Computed values

According to r2SCAN, trigonal Sr₃MgSb₂O₉ (P3̄m1, trigonal) has a bulk modulus B of 145 GPa.
At the r2SCAN level, cubic Sc₄C₃ (I4̄3d, cubic) shows a vib. free energy (50 K) of 64 meV per atom, a vib. free energy (100 K) of 63 meV per atom, a vib. free energy (200 K) of 55 meV per atom, a vib. free energy (298 K) of 40 meV per atom, a vib. free energy (600 K) of -44 meV per atom and a vib. free energy (1000 K) of -211 meV per atom.